{"compound": "CaGa2I6", "space_group": "R3", "method": "r²SCAN+rVV10", "convex hull distance ΔE_hull [meV/atom]": 0.0, "cohesive energy of the solid [eV atom⁻¹]": 2.85, "density [g/cm3]": 4.37, "E_form (SOC) [eV atom⁻¹]": -0.950}
{"compound": "F9NiTl3Zn2", "space_group": "P-3m1", "method": "r²SCAN+U", "convex hull distance ΔE_hull [meV/atom]": 1, "density [g/cm3]": 7.76, "E_form (SOC) [eV atom⁻¹]": -2.258}
{"compound": "O12Rb4SnU3", "space_group": "Im-3m", "method": "DFT-r2SCAN", "convex hull distance ΔE_hull [meV/atom]": 79, "cohesive energy of the solid [eV atom⁻¹]": 5.62, "density [g/cm3]": 6.81, "E_form (SOC) [eV atom⁻¹]": -2.817}
{"compound": "ordered Ba0.5Ca0.5Te", "space_group": "R-3m", "method": "r²SCAN+rVV10", "convex hull distance ΔE_hull [meV/atom]": 25, "cohesive energy of the solid [eV atom⁻¹]": 4.36, "density [g/cm3]": 4.82, "E_form (SOC) [eV atom⁻¹]": -1.987}
{"compound": "K2ThBr6", "space_group": "P21/c", "method": "r²SCAN+rVV10", "convex hull distance ΔE_hull [meV/atom]": 0.0, "cohesive energy of the solid [eV atom⁻¹]": 3.90, "density [g/cm3]": 4.10, "E_form (SOC) [eV atom⁻¹]": -1.997}
{"compound": "Br2Cu2O5Te2", "space_group": "P-4", "method": "r²SCAN+U", "convex hull distance ΔE_hull [meV/atom]": 0.0, "density [g/cm3]": 5.17, "E_form (SOC) [eV atom⁻¹]": -0.912}
{"compound": "AgFeS2", "space_group": "I-42d", "method": "DFT-r2SCAN", "convex hull distance ΔE_hull [meV/atom]": 0.0, "cohesive energy of the solid [eV atom⁻¹]": 3.80, "density [g/cm3]": 4.55, "measured": "density = 4.6 g/cm³ (lenaite)"}
{"compound": "AuBa4Mg", "space_group": "P2_1/m", "method": "DFT-r2SCAN", "convex hull distance ΔE_hull [meV/atom]": 58, "cohesive energy of the solid [eV atom⁻¹]": 2.47, "density [g/cm3]": 4.62, "E_form (SOC) [eV atom⁻¹]": -0.258}
{"compound": "Cu3O12Sn4Sr", "space_group": "Im-3", "method": "DFT-r2SCAN", "convex hull distance ΔE_hull [meV/atom]": 23, "cohesive energy of the solid [eV atom⁻¹]": 4.70, "density [g/cm3]": 6.89, "E_form (SOC) [eV atom⁻¹]": -1.665}
{"compound": "ordered Cs0.25Rb0.75HgBr3", "space_group": "R32", "method": "r²SCAN+rVV10", "convex hull distance ΔE_hull [meV/atom]": 142, "cohesive energy of the solid [eV atom⁻¹]": 2.22, "density [g/cm3]": 3.85, "E_form (SOC) [eV atom⁻¹]": -1.021}
{"compound": "C16H12CoN8", "space_group": "P-1", "method": "r²SCAN+rVV10", "convex hull distance ΔE_hull [meV/atom]": 222, "cohesive energy of the solid [eV atom⁻¹]": 5.21, "density [g/cm3]": 1.61}
{"compound": "Ge4Li2O9", "space_group": "Pca2_1", "method": "DFT-r2SCAN", "convex hull distance ΔE_hull [meV/atom]": 17, "cohesive energy of the solid [eV atom⁻¹]": 4.88, "density [g/cm3]": 4.34}
{"compound": "O12Sc2Se4Zn", "space_group": "Pc", "method": "DFT-r2SCAN", "convex hull distance ΔE_hull [meV/atom]": 0.0, "cohesive energy of the solid [eV atom⁻¹]": 4.57, "density [g/cm3]": 3.81}
{"compound": "GaLaSe2", "space_group": "Pm", "method": "r²SCAN+rVV10", "convex hull distance ΔE_hull [meV/atom]": 28, "cohesive energy of the solid [eV atom⁻¹]": 4.78, "density [g/cm3]": 6.19}
{"compound": "AlAsS4", "space_group": "P222", "method": "r²SCAN+rVV10", "convex hull distance ΔE_hull [meV/atom]": 106, "cohesive energy of the solid [eV atom⁻¹]": 3.68, "density [g/cm3]": 2.49}
{"compound": "ordered K0.5Na0.5C", "space_group": "Pnma", "method": "DFT-r2SCAN", "convex hull distance ΔE_hull [meV/atom]": 133, "cohesive energy of the solid [eV atom⁻¹]": 4.19, "density [g/cm3]": 1.87}